{"formula": "SrCa2Te3", "sg": "Immm", "case": "temperature: 600 K", "xc": "r²SCAN+rVV10", "cubic anharmonicity of the forces at classical thermal amplitudes as a percentage of the harmonic term": 28, "percent of heat-carrying phonon scattering due to four-phonon processes": 18, "percentage contribution of tunneling to thermal conductivity": 6}
{"formula": "Sr2PdGa3", "sg": "Pmm2", "xc": "r²SCAN", "modulus of rigidity [GPa]": 22.0, "Young's modulus (Y) [GPa]": 57.5, "lateral contraction ratio ν": 0.31, "calculated density [g/cm^3]": 5.40, "modulus of hydrostatic compression [GPa]": 45.8, "universal elastic anisotropy (AU)": 0.79}
{"formula": "V3Co9Si4", "sg": "Pm-3m", "xc": "PBEsol", "largest atomic magnetic moment [μB]": 1.33, "saturation magnetization [T]": 0.73, "magnitude of the spin polarization at the Fermi level [%]": 2, "ferromagnetic stabilization energy relative to the lowest competing magnetic order [meV per magnetic atom]": 7}
{"formula": "La2RhGe", "sg": "P2_1/m", "xc": "r²SCAN", "5d orbital population per La atom (occupied states)": 2.1, "La 5d-band center vs. EF (occupied states) [eV]": -1.94, "4f orbital population per La atom (occupied states)": 0.2, "La 4f-band center vs. EF (occupied states) [eV]": -1.57, "4d orbital population per Rh atom (occupied states)": 8.3, "Rh 4d-band center vs. EF (occupied states) [eV]": -2.36}